Calculations on a (10-10) slab of wurtzite Si0.5Ge0.5 (H-capped slab of thickness 13.5 Å) with DFT-PBEsol yield a distance between the film's outermost nuclei other than H of 11.22 Å and a shortest distance between two atoms other than H of 2.391 Å.
Calculations on the (11-20) surface of SnSi2Ge3 (space group P3m1) (4.0 Å film, hydrogen-capped) with DFT (LDA) yield a distance between the film's outermost nuclei other than H of 2.151 Å and a shortest distance between two atoms other than H of 2.361 Å.